Ti3CdO [Pm-3m] / r2SCAN meta-GGA / cell volume 73.40 Å³ / number of formula units Z 1
Ag8Sn [I4/mmm, no. 139] / HSE06 hybrid DFT / unit cell volume (18 atoms) 329.7 Å³